Ti2Cr [Cmcm] was studied in PET-MAD-S 1.6 (machine-learned potential), where its lowest optical phonon at the zone centre (negative if imaginary) equals 126.1 cm⁻¹.
Sr3Ta2VO9 [P-3m1] was studied in r²SCAN+U shifted to the HSE06 gap, where its refractive index at long wavelengths equals 2.41, its electronic permittivity equals 5.82, its refractive index at 589 nm equals 3.74, its birefringence at long wavelengths equals 0.094, its birefringence at 589 nm equals 1.004 and its onset of direct absorption at 1 per μm equals 2.01 eV.
Within HSE06 + SOC, Al2CO [R-3m, no. 166] is found to have a undoped carriers of each sign (900 K) of 1.2e+15 per cm³.
K2Cu2TeO6 [C2/m, no. 12] was studied in hybrid DFT (HSE06), where its sizes of the largest moments within atomic spheres (Cu) equals 0.74 μB and its sizes of the largest moments within atomic spheres (O) equals 0.11 μB.
Ba3CrHf2O9 [C2/m, no. 12] was studied in r²SCAN+U (remark: without LO-TO splitting), where its highest zone-center phonon frequency equals 794 cm-1.
Within r²SCAN + SOC, holes in MgZn2Se3 [Cc] is found to have a highest power factor over relaxation time (300 K) of 7.8 ×10¹⁰ W/(m K² s), a highest power factor over relaxation time (600 K) of 26 ×10¹⁰ W/(m K² s) and a highest power factor over relaxation time (900 K) of 46 ×10¹⁰ W/(m K² s).
Within DFT (r2SCAN), the Sb-C pair (Sb_Si–C_Si) in diamond cubic Si [Fd-3m, no. 227] is found to have a binding energy (positive if they attract) (C_Si(0) + Sb_Si(+1) → C_Si–Sb_Si(+1)) of -0.08 eV.
Sn2VF6 [C2/c, no. 15] was studied in r²SCAN+U, where its energy above hull equals 90 meV/atom, its density equals 4.81 g/cm³ and its formation energy with spin-orbit coupling equals -2.532 eV/atom.
Within PBEsol+DMFT at 600 K with a fixed double counting, paramagnetic, Co3Pd [P6_3/mmc, no. 194] is found to have a paramagnet's gap by DMFT of 0.0 eV, a mass enhancement by DMFT of 2.78, an electronic heat capacity coefficient γ by DMFT, per formula unit of 99.8 mJ/(mol K²), a largest instantaneous local moment along one axis by DMFT of 1.72 μB and a paramagnet's largest lasting local moment along one axis by DMFT of 1.10 μB.
Within r²SCAN+rVV10 with HSE06 band edges, cubic NaBr(100) with a cubic GeTe(100) overlayer is found to have a valence offset (film less substrate) of 3.03 eV and a conduction offset (film less substrate) of -2.03 eV.
Im-3m Nb(111) on R-3c Al2O3(0001) was studied in r²SCAN+rVV10, where its shortest distance across equals 2.31 Å and its interface dipole equals 0.71 eV.
Sc3Au [Pnma, no. 62] was studied in DFT (r2SCAN), where its electrons outside the atoms per formula unit equals 0.53.
Cs2Mg3NpF12 [R-3m, no. 166] was studied in DFT (r2SCAN), where its energy above hull equals 30 meV/atom, its cohesive energy equals 4.89 eV/atom, its density equals 4.51 g/cm³ and its formation energy with spin-orbit coupling equals -3.699 eV/atom.
Cs2PtTe2 [Immm, no. 71] was studied in r²SCAN+rVV10 shifted to the HSE06 gap, where its refractive index at long wavelengths equals 2.51, its electronic permittivity equals 6.32, its refractive index at 589 nm equals 2.86, its birefringence at long wavelengths equals 0.696, its birefringence at 589 nm equals 1.127 and its onset of direct absorption at 1 per μm equals 2.42 eV.
Within DFT (r2SCAN), SrIrO4 [C2/c, no. 15] is found to have a net magnetic moment of 0.00 μB/atom.
Mg6ZnCrO8 [P4/mmm, no. 123] was studied in r²SCAN+U, where its magnetisation equals 0.30 T and its spin polarisation at Fermi level equals 87 %.